Task: estimate the r²SCAN result for Rh2 Te1 (Cmcm).
Answer: volume of the conventional unit cell 256.1 Å³ and number of formula units Z 4

Task: estimate the GGA-PBE result for ordered Al0.75Ga0.25N (P-43m).
Answer: volume of the conventional unit cell 87.37 Å³, number of atoms in the cell 8 and volume per atom 10.92 Å³

Task: estimate the GGA-PBE result for B2 HfIr (Pm-3m).
Answer: volume of the conventional unit cell (2 atoms) 35.50 Å³ and volume per atom 17.75 Å³

Task: estimate the r²SCAN result for Cu1 Ga1 Si2 (Cmmm).
Answer: volume of the conventional unit cell (152 atoms) 2590 Å³

Task: estimate the r2SCAN+rVV10 result for Bi6 Br1 Ni1 (Cm).
Answer: volume of the conventional unit cell 1007 Å³ and number of formula units Z 4

Q: What does GGA-PBEsol give for Ag1 Al3 (Cmcm)?
A: The volume of the conventional unit cell (Z = 4) is 261.5 Å³ and the volume per atom is 16.34 Å³.

Q: What does GGA-PBE give for Ge1 W1 (P213)?
A: The volume of the conventional unit cell (Z = 4) is 125.3 Å³.

Q: What does r²SCAN give for Al1 Cu5 Zn4 (P-3m1)?
A: The volume of the conventional unit cell (Z = 2) is 257.6 Å³.